Computed values

compound, symmetry, case, measured, functional, remark, result
P63mc BeO(10-10) on Pmc21 AlGaN2(010) [wurtzite (10-10)], -, -, -, r²SCAN+rVV10 with HSE06 band edges, -, barrier height for holes going from BeO to AlGaN₂ -1.71 eV; barrier height for electrons going from AlGaN₂ to BeO 3.50 eV
tetragonal CaPd₅Si, "P4/mmm, no. 123", -, -, r2SCAN, -, Ca-3d N(EF) per eV per Ca atom 0.22; Pd-4d N(EF) per eV per Pd atom 0.094; Si-3p N(EF) per eV per Si atom 0.24
CdGaCl5, C2/c, -, -, r²SCAN+rVV10, -, occupied Cl 3p band center relative to the valence band maximum -1.53 eV
"tetragonal copper gallium telluride (103)/tetragonal silver indium selenide (103) junction, coincidence cell 2", -, -, -, r²SCAN+rVV10 with HSE06 band edges, not checked against measurements, barrier height for holes going from CuGaTe₂ to AgInSe₂ 0.69 eV; barrier height for electrons going from AgInSe₂ to CuGaTe₂ 1.01 eV
monoclinic BaSeF, "C2/m, no. 12", -, -, r²SCAN+rVV10, -, elastic stiffness constant C11 82.4 GPa; elastic stiffness constant C12 29.3 GPa; elastic stiffness constant C13 38.2 GPa; elastic stiffness constant C22 92.3 GPa; elastic stiffness constant C23 33.5 GPa; elastic stiffness constant C33 55.6 GPa
triclinic Pb₃FeF₉·H₂O, "P1̄, no. 2", -, -, r²SCAN+U, -, elastic stiffness constant C11 70.9 GPa; elastic stiffness constant C12 44.9 GPa; elastic stiffness constant C13 39.1 GPa; elastic stiffness constant C22 77.3 GPa; elastic stiffness constant C23 43.6 GPa; elastic stiffness constant C33 70.3 GPa
monoclinic Cs₂Ge₃I₈, "C2/m, no. 12", -, -, r²SCAN+rVV10, -, E above hull 68 meV/atom; atomisation energy per atom 2.67 eV/atom; mass per unit volume 4.27 g/cm3; formation energy with SOC -0.708 eV/atom
rhombohedral HoZnPO, "R3̄m, no. 166", -, -, r2SCAN, -, CB1–CB2 separation 0.56 eV; effective mass of holes 0.48 m₀; density-of-states mass md* for holes 1.3 m₀; effective density of states at the valence band edge at room temperature 3.7e+19 cm^-3
monoclinic silver antimony disulfide, "P2/c, no. 13", -, -, r²SCAN shifted to the HSE06 gap, -, computed absorption onset relative to the band gap 0.12 eV; optical absorption edge at 10 μm⁻¹ (direct transitions only) 1.85 eV; direct absorption coefficient at 589 nm 15 per μm; limiting efficiency of a 0.5-micrometre-thick solar cell based on the direct absorption spectrum 29.9 %
tetragonal CaPd₄Zn₈, "I4/mmm, no. 139", -, -, r2SCAN, -, volume-normalized absorption cross section of a small nanosphere in water (400–700 nm) 26 μm²/μm³; volume-normalized absorption cross section of a small nanosphere in water (700–1350 nm) 3.0 μm²/μm³
orthorhombic MnCoP, "Pnma, no. 62", -, -, r2SCAN, -, absolute value of the nuclear quadrupole coupling constant of cobalt 8.81 MHz; highest ν_NQR(Co) 1.88 MHz; Vzz(P) 1.49 ×10²¹ V/m²; EFG asymmetry (P) 0.81
PaRuPt2, P4/mmm, -, -, r2SCAN, -, "plasma energy ħω_p 4.55 eV; root mean square (RMS) electron velocity on the Fermi surface 4.00 ×10⁵ m/s; λ × ρ0 10.9 ×10⁻¹⁶ Ω m²; ħω_p,min 4.41 eV; largest intraband plasma frequency 4.82 eV; product of bulk resistivity and mean free path (ρ0λ) along the optimal axis 9.05 ×10⁻¹⁶ Ω m²"
monoclinic Rb₂PbTh₂Te₆, "C2/m, no. 12", -, -, r²SCAN+rVV10, -, maximum phonon wavenumber 158 cm⁻¹; maximum ωLO(Γ) 158 cm⁻¹; arithmetic mean of the phonon frequencies 83 cm⁻¹; Debye temperature from the mean phonon frequency 160 K; largest gap in the phonon spectrum 0 cm⁻¹; ZPVE 15.5 meV/atom
orthorhombic silicon monotelluride, "Cmc2₁, no. 36", -, "SiTe (amorphous): optical gap 1.24 eV (mobility edge to mobility edge transition, pump-probe reflectivity)", r²SCAN+rVV10, -, computed band gap Eg 0.65 eV
monoclinic C₄H₄I₂CdN₂, "C2/c, no. 15", -, -, rVV10, without LO-TO splitting, highest optical phonon frequency at Γ 3129 cm⁻¹
Mg3ZnV8O16, C2, -, -, r²SCAN+U, -, ratio of bulk to shear moduli (K/G) 2.52; longitudinal sound velocity 7.84 km/s; speed of sound (transverse waves) 3.99 km/s; average sound speed v_avg 4.47 km/s; characteristic Debye temperature Θ 605 K; minimum phonon thermal conductivity 1.8 W m⁻¹ K⁻¹
NdFeO3, Pnma, (012) surface, -, r²SCAN+U, -, surface energy γ 1.46 J/m2
orthorhombic Zr₄N, "Cmce, no. 64", -, -, r2SCAN, -, computed band gap Eg 0.00 eV
tetragonal Ru₂AuGa₃, "P4/mmm, no. 123", -, -, r2SCAN, -, mean Bader effective charge QB of Ru -0.59 e; mean Bader effective charge QB of Au -0.65 e; mean Bader effective charge QB of Ga 0.61 e
monoclinic CaY₂HfP₄, "P2/m, no. 10", -, -, r2SCAN, -, elastic stiffness constant C44 75.6 GPa; elastic stiffness constant C55 76.7 GPa; elastic stiffness constant C66 64.2 GPa; elastic stiffness constant C15 -22.1 GPa; elastic stiffness constant C25 20.1 GPa; elastic stiffness constant C35 -2.8 GPa
hexagonal AuCu₃, "P6₃/mmc, no. 194", -, -, HSEsol, -, density of states N(E) averaged over approximately EF ± 0.2 eV 0.244 states/eV per atom
trigonal Ce₂GeAt₂, "P3̄m1, no. 164", -, -, r²SCAN+rVV10, -, electron effective mass 0.48 m₀
Rh2Be2Zn, I4/mmm, (001) surface, -, the study of adsorption in HSE06+D4 (starting from r²SCAN's structures), -, H adsorption energy (HSE06+D4) -0.51 eV; energy of adsorption of CO from the D4-corrected HSE06 hybrid functional -1.322 eV; E_ads(H) − E_ads(CO) (HSE06+D4) 0.82 eV
tetragonal Pt₂PdSn, "P4/mmm, no. 123", -, -, r2SCAN, -, 5p-projected electron count per Sn site in the occupied bands 2.4; band center ε_5p − EF of occupied Sn states -5.07 eV
trigonal Ca₂Ni₃CuSiGe, "P3m1, no. 156", 1/1 superlattice, -, v2-sregTM, -, density of states N(E) averaged over approximately EF ± 0.4 eV 0.508 states/eV per atom
LaCeRu2Sn2, Cm, 99Ru Mössbauer spectrum, -, r2SCAN, -, average Mössbauer isomer shift (IS) referenced to ruthenium metal -0.46 mm/s
M-niobia, -, -, "Nb2O5 (H, P2/m): highest zone-centre phonon 995 cm⁻¹ (298 K)", r2SCAN, has imaginary modes; without LO-TO splitting, highest optical phonon frequency at Γ 1017 cm⁻¹
monoclinic NaAg₃Bi₂Ni₄V₆O₂₄, "C2/c, no. 15", temperature: 300, -, r²SCAN+U, without scattering by spins, "lattice thermal conductivity along the most conductive direction at room temperature (BTE, r2SCAN+U) 1.17 W m⁻¹ K⁻¹; average lattice thermal conductivity of the isotopically pure crystal at room temperature (BTE, r2SCAN+U) 1.12 W m⁻¹ K⁻¹; lattice thermal conductivity along the a axis at room temperature from the Boltzmann transport equation with r2SCAN+U 1.11 W m⁻¹ K⁻¹; κ_lat,b (300 K, BTE, r²SCAN+U) 1.10 W m⁻¹ K⁻¹; κL along c at room temperature (r2SCAN+U, phonon BTE) 1.14 W m⁻¹ K⁻¹"
Cs2Cu2NbTe4, C222, -, -, r²SCAN+rVV10, -, total DOS at the Fermi energy calculated with SOC 0.24 per eV per atom
Ca2CoIr3, R-3m, -, -, r2SCAN, -, unscreened Drude plasma frequency ħω_p 4.04 eV; lowest unscreened intraband plasma energy over electric-field directions 3.39 eV; plasmonic figure of merit −ε′/ε″ at 633 nm 0.34; solar absorptance of an opaque sample 34 %; daylight transmittance of a 10 nm film 17 %; hyperbolic window width 0.00 eV
cubic bismuth ruthenium oxide, "Fd3̄m, no. 227", -, -, r2SCAN, -, bulk modulus B 189 GPa
Cu2CdGeTeSe3, Cm, (10-1) surface, -, r²SCAN+rVV10, may be polar, surface energy γ 0.56 J/m2